LiBeP (P4/nmm), substitutional Yb impurity at the Li site (Yb$_{\mathrm{Li}}$), in the growth environment that most promotes this defect
functional: r2SCAN with HSE06 band edges
energy of formation for net charge +2 with the electron chemical potential at the VBM: -0.01 eV
energy of formation for net charge +1 with the electron chemical potential at the VBM: 0.06 eV
energy of formation for net charge 0 with the electron chemical potential at the VBM: 1.80 eV

AgCuGa$_{2}$O$_{4}$ (P-6m2), substitutional N impurity at the O site (N$_{\mathrm{O}}$), 2g site at (0, 0, 0.18), under growth conditions most favorable to the defect
functional: r2SCAN with HSE06 band edges
remark: further charges may be stable
energy of formation for net charge -1 with the electron chemical potential at the VBM: 4.29 eV

ordered Mg$_{0.5}$Cd$_{0.5}$GeAs$_{2}$ (I-4), substitutional Al impurity at the Ge site (Al$_{\mathrm{Ge}}$), 2b lattice site, (x, y, z) = (0, 0, 0.5), growth limit where this defect forms most easily
functional: r2SCAN+rVV10 with HSE06 band edges
energy of formation for net charge 0 with the electron chemical potential at the VBM: 0.86 eV
energy of formation for net charge -1 with the electron chemical potential at the VBM: 0.89 eV

CuZn$_{2}$AlS$_{4}$ (I-42m), substitutional Mg impurity at the Al site (Mg$_{\mathrm{Al}}$), in the growth environment that most promotes this defect
functional: r2SCAN with HSE06 band edges
remark: further charges may be stable
energy of formation for net charge 0 with the electron chemical potential at the VBM: 1.05 eV
energy of formation for net charge -1 with the electron chemical potential at the VBM: 1.57 eV

Mg$_{2}$AsN$_{3}$ (Cmc2$_{1}$), As self-interstitial (As$_{\mathrm{i}}$), atomic chemical potentials pinned by the products of host decomposition
functional: r2SCAN with HSE06 band edges
remark: further charges may be stable
energy of formation for net charge -1 with the electron chemical potential at the VBM: 9.58 eV
energy of formation for net charge -2 with the electron chemical potential at the VBM: 13.96 eV

TaPtGa (F-43m), substitutional B impurity at the Ga site (B$_{\mathrm{Ga}}$), in the growth environment that most promotes this defect
functional: r2SCAN with HSE06 band edges
energy of formation for net charge 0 with the electron chemical potential at the VBM: 3.03 eV

ordered Ga$_{0.25}$Al$_{0.75}$N (Cm), Al self-interstitial (Al$_{\mathrm{i}}$), in the growth environment that most promotes this defect
functional: r2SCAN with HSE06 band edges
remark: further charges may be stable
energy of formation for net charge -3 with the electron chemical potential at the VBM: 26.32 eV

CdZn$_{2}$Te$_{3}$ (Cc), substitutional N impurity at the Te site (N$_{\mathrm{Te}}$), 4a site at x = 0.11, y = 0.42, z = 0.37, growth conditions giving the lowest defect formation energy
functional: r2SCAN+rVV10 with HSE06 band edges
energy of formation for net charge 0 with the electron chemical potential at the VBM: 2.95 eV
energy of formation for net charge -1 with the electron chemical potential at the VBM: 3.01 eV

layered monoclinic germanium disulphide, samarium-on-germanium substitution, site 4e at 0.17 0.69 0.78, in the growth that favours it most
functional: r2SCAN+rVV10 with HSE06 band edges
energy of formation for net charge +1 with the electron chemical potential at the VBM: 1.69 eV
energy of formation for net charge 0 with the electron chemical potential at the VBM: 2.64 eV
energy of formation for net charge -1 with the electron chemical potential at the VBM: 3.86 eV

Sm2CoScO6 (P21/c), Co vacancy, in the growth that favours it most
functional: r2SCAN with HSE06 band edges
remark: further charges may be stable
energy of formation for net charge +1 with the electron chemical potential at the VBM: 5.58 eV
energy of formation for net charge -1 with the electron chemical potential at the VBM: 7.65 eV
energy of formation for net charge -3 with the electron chemical potential at the VBM: 9.48 eV

K4ZnAs2 (R-3m), interstitial As, in the growth that favours it most
functional: r2SCAN+rVV10 with HSE06 band edges
remark: further charges may be stable
energy of formation for net charge +1 with the electron chemical potential at the VBM: 1.04 eV
energy of formation for net charge 0 with the electron chemical potential at the VBM: 0.95 eV
energy of formation for net charge -1 with the electron chemical potential at the VBM: 2.63 eV

InAlN2 (Pmc21), In on Al's site, in equilibrium with the phases into which the crystal would decompose
functional: r2SCAN with HSE06 band edges
energy of formation for net charge 0 with the electron chemical potential at the VBM: 0.28 eV

BaYCuTe$_{2}$Se (Cmcm), Se vacancy (V$_{\mathrm{Se}}$), in the growth environment that most promotes this defect
functional: r2SCAN+rVV10 with HSE06 band edges
remark: further charges may be stable
energy of formation for net charge +2 with the electron chemical potential at the VBM: 1.50 eV
energy of formation for net charge +1 with the electron chemical potential at the VBM: 2.57 eV
energy of formation for net charge 0 with the electron chemical potential at the VBM: 2.76 eV

Ag2CuAsO4 (P1), Sr on Ag's site, site 1a at 0.17 0.75 0.53, in the growth that favours it most
functional: r2SCAN with HSE06 band edges
energy of formation for net charge +1 with the electron chemical potential at the VBM: 1.31 eV
energy of formation for net charge 0 with the electron chemical potential at the VBM: 2.30 eV

β-NaGaO$_{2}$, substitutional Si impurity at the Ga site (Si$_{\mathrm{Ga}}$), in the growth environment that most promotes this defect
functional: r2SCAN with HSE06 band edges
energy of formation for net charge +1 with the electron chemical potential at the VBM: -3.53 eV
energy of formation for net charge 0 with the electron chemical potential at the VBM: 1.00 eV

CaIn$_{2}$O$_{4}$ (Fd-3m), In self-interstitial (In$_{\mathrm{i}}$), in the growth environment that most promotes this defect
functional: r2SCAN with HSE06 band edges
energy of formation for net charge +3 with the electron chemical potential at the VBM: -5.38 eV
energy of formation for net charge 0 with the electron chemical potential at the VBM: 4.30 eV

Bi$_{3}$TaO$_{7}$ (P-1), O self-interstitial (O$_{\mathrm{i}}$), in the growth environment that most promotes this defect
functional: r2SCAN with HSE06 band edges
remark: further charges may be stable
energy of formation for net charge 0 with the electron chemical potential at the VBM: 2.53 eV
energy of formation for net charge -1 with the electron chemical potential at the VBM: 3.57 eV
energy of formation for net charge -2 with the electron chemical potential at the VBM: 4.60 eV

Y$_{2}$ScInS$_{6}$ (R3), S vacancy (V$_{\mathrm{S}}$), 9b lattice site, (x, y, z) = (0.04, 0.68, 0.27), growth limit where this defect forms most easily
functional: r2SCAN with HSE06 band edges
remark: further charges may be stable
energy of formation for net charge +2 with the electron chemical potential at the VBM: -1.41 eV
energy of formation for net charge 0 with the electron chemical potential at the VBM: 1.76 eV

Li$_{2}$Pt(IO$_{3}$)$_{6}$ (P3), Li-on-Pt antisite defect (Li$_{\mathrm{Pt}}$), atomic chemical potentials pinned by the products of host decomposition
functional: r2SCAN with HSE06 band edges
remark: further charges may be stable
energy of formation for net charge -1 with the electron chemical potential at the VBM: 4.04 eV
energy of formation for net charge -2 with the electron chemical potential at the VBM: 5.18 eV
energy of formation for net charge -3 with the electron chemical potential at the VBM: 6.68 eV

MgO (Fm-3m), substitutional B impurity at the Mg site (B$_{\mathrm{Mg}}$), in the growth environment that most promotes this defect
functional: r2SCAN with HSE06 band edges
energy of formation for net charge 0 with the electron chemical potential at the VBM: 4.74 eV
energy of formation for net charge -1 with the electron chemical potential at the VBM: 11.02 eV

Ag$_{2}$HgGeS$_{4}$ (Pc), substitutional La impurity at the Hg site (La$_{\mathrm{Hg}}$), in the growth environment that most promotes this defect
functional: r2SCAN with HSE06 band edges
energy of formation for net charge +1 with the electron chemical potential at the VBM: 0.15 eV
energy of formation for net charge 0 with the electron chemical potential at the VBM: 1.67 eV
energy of formation for net charge -1 with the electron chemical potential at the VBM: 3.48 eV

BaNdGaO4 (P212121), Si on Ga's site, in the growth that favours it most
functional: r2SCAN with HSE06 band edges
energy of formation for net charge +1 with the electron chemical potential at the VBM: -2.87 eV
energy of formation for net charge -1 with the electron chemical potential at the VBM: 6.35 eV

stibnite Sb$_{2}$S$_{3}$, substitutional P impurity at the S site (P$_{\mathrm{S}}$), 4c position, (x, y, z) = (0.38, 0.25, 0.56), growth chemical potentials minimizing the defect's E$_{form}$
functional: r2SCAN+rVV10 with HSE06 band edges
energy of formation for net charge +3 with the electron chemical potential at the VBM: -1.39 eV
energy of formation for net charge +2 with the electron chemical potential at the VBM: -0.10 eV
energy of formation for net charge +1 with the electron chemical potential at the VBM: -0.03 eV
energy of formation for net charge 0 with the electron chemical potential at the VBM: 1.20 eV
energy of formation for net charge -1 with the electron chemical potential at the VBM: 1.62 eV

MgTa2O6 (Pbcn), Al on Mg's site, in the growth that favours it most
functional: r2SCAN with HSE06 band edges
remark: further charges may be stable
energy of formation for net charge +1 with the electron chemical potential at the VBM: -4.09 eV
energy of formation for net charge 0 with the electron chemical potential at the VBM: 0.73 eV